Computed values

NaLiTl2Cl8 [I-4] by r2SCAN+rVV10 -> calculated least direct gap with spin-orbit coupling 2.39 eV
Cu5Pa [F-43m] by DFT (r2SCAN) -> calculated least direct gap with spin-orbit coupling 0.35 eV
InBa2O3I [P4/nmm] by r2SCAN+rVV10 -> calculated least direct gap with spin-orbit coupling 2.05 eV
NbHfLaO6 [P-31c] by DFT (r2SCAN) -> calculated least direct gap with spin-orbit coupling 4.29 eV
Sn2LiBrCl4 [C2/m] by r2SCAN+rVV10 -> calculated least direct gap with spin-orbit coupling 2.84 eV